Compound & Space group & Functional & Remark & Result \\
\hline
Ga$_{2}$SiO$_{5}$ & No. 58 & SevenNet-0 (machine-learned potential) & - & volume of the conventional unit cell (Z = 4) 386.9 Å³; volume per atom 12.09 Å³ \\
wurtzite-stannite SnZnCu$_{2}$S$_{4}$ & - & DFT (r2SCAN) & - & unit cell volume 317.2 Å³; number of atoms in the cell 16; volume per atom 19.83 Å³ \\
BaCa3Ag2 & P4mm & DFT (r2SCAN) & - & unit cell volume 201.5 Å³; number of formula units Z 1 \\
Au1 N1 Sr3 & Pm-3m & r²SCAN+rVV10 & - & conventional cell volume (Z = 1) 135.2 Å³ \\
CoTiO3 & R-3 & rigid-ion Morse (force field) & - & cell volume (hexagonal axes) 318.0 Å³; number of atoms in the cell 30; volume per atom 10.60 Å³ \\
Sr2Cu3AuGa4 & P-4m2 & DFT (r2SCAN) & - & volume of the conventional unit cell (Z = 1) 193.7 Å³ \\
PtAlO$_{4}$ (platinum aluminum oxide) & No. 113 & DFT (r2SCAN) & - & unit cell volume (Z = 2) 118.5 Å³ \\
Y$_{8}$Si$_{5}$C & No. 82 & hybrid DFT (HSE06) & - & unit cell volume 649.5 Å³; number of atoms in the cell 28 \\
LuZrSb (lutetium zirconium antimonide) & No. 139 & DFT (r2SCAN) & - & cell volume (12 atoms) 292.4 Å³; volume per atom 24.37 Å³ \\
MgSiP$_{2}$ & No. 166 & PET-MAD-S 1.6 (machine-learned potential) & - & unit cell volume (hexagonal axes) 198.8 Å³; number of atoms in the cell 12; volume per atom 16.57 Å³ \\
TlPbSe$_{2}$ (thallium lead selenide) & No. 59 & vdW-DF3-opt2 & - & unit-cell volume 227.2 Å³; number of atoms in the cell 8; volume per atom 28.40 Å³ \\
K$_{2}$N (potassium nitride) & No. 69 & optB86b-vdW & - & cell volume V 949.0 Å³; number of atoms in the cell 24; volume per atom 39.54 Å³ \\
Sr$_{2}$InTaO$_{6}$ (strontium indium tantalum oxide) & No. 87 & DFT (r2SCAN) & - & cell volume V 270.1 Å³; number of formula units Z 2 \\
Sb & R-3m & rev-vdW-DF2 & - & unit cell volume (hexagonal axes) 391.4 Å³; number of atoms in the cell 12 \\
Sr$_{2}$MgP$_{2}$ (strontium magnesium phosphide) & No. 36 & DFT (r2SCAN) & - & conventional cell volume (Z = 4) 539.1 Å³; volume per atom 26.96 Å³ \\
SiSn & No. 156 & PET-MAD-S 1.6 (machine-learned potential) & - & volume of the unit cell (6 atoms) 162.7 Å³; volume per atom 27.12 Å³ \\
Cu$_{6}$IO$_{8}$Br & No. 225 & DFT (r2SCAN) & - & conventional cell volume 791.0 Å³; number of formula units Z 4 \\
Cd$_{2}$YSbO$_{6}$ & No. 146 & DFT (r2SCAN) & - & volume of the unit cell (hexagonal axes, 30 atoms) 395.0 Å³; volume per atom 13.17 Å³ \\
LiPd$_{2}$F$_{6}$ (lithium palladium fluoride) & No. 102 & DFT (r2SCAN) & - & volume of the unit cell (Z = 2) 227.3 Å³ \\
tetragonal InTlTe$_{2}$ & - & DFT (r2SCAN) & - & unit cell volume (Z = 4) 545.8 Å³ \\
Ag$_{3}$SO$_{4}$F & No. 215 & rev-vdW-DF2 & - & unit cell volume (Z = 1) 126.3 Å³; volume per atom 14.03 Å³ \\
PbGe8Si3 & P3m1 & DFT-PBEsol & - & volume of the conventional unit cell 279.6 Å³; number of formula units Z 1 \\
Lu-Fe-Co compound LuFe$_{2}$Co & No. 166 & DFT (r2SCAN) & - & unit cell volume (hexagonal axes, Z = 9) 531.0 Å³; volume per atom 14.75 Å³ \\
HgPb$_{4}$Se$_{5}$ (mercury lead selenide) & No. 166 & GFN1-xTB (tight binding) & - & unit cell volume (hexagonal axes) 761.1 Å³; number of atoms in the cell 30; volume per atom 25.37 Å³ \\
TiO & P63/mmc & DFT-PBEsol & - & volume of the unit cell (Z = 2) 37.54 Å³ \\
Al$_{2}$IrO$_{5}$ (aluminum iridium oxide) & No. 12 & DFT (r2SCAN) & - & unit cell volume 359.7 Å³; number of formula units Z 4 \\
In3AlP3Sb & Cm & r²SCAN+D3(BJ) & - & unit cell volume 415.9 Å³; number of formula units Z 2 \\
In2AsP & Cm & DFT-PBEsol & - & volume of the conventional unit cell 428.2 Å³; number of atoms in the cell 16 \\
LiAuZn$_{2}$Ge (lithium gold zinc germanide) & No. 107 & PET-OMat-S (machine-learned potential) & - & unit cell volume (10 atoms) 180.3 Å³; volume per atom 18.03 Å³ \\
Ba$_{2}$Cu$_{2}$BiSb (barium copper bismuth antimonide) & No. 115 & DFT-PBEsol & - & volume of the unit cell (Z = 2) 343.4 Å³; volume per atom 28.61 Å³ \\
TiSb$_{2}$ (titanium antimonide) & No. 139 & optB88-vdW & doubtful: it relaxed to a cell whose proportions differ from the given one's by over 8% & cell volume V 143.1 Å³; number of formula units Z 2 \\
PbSi$_{8}$C & No. 160 & hybrid DFT (HSE06) & - & cell volume V (hexagonal axes, Z = 3) 588.0 Å³ \\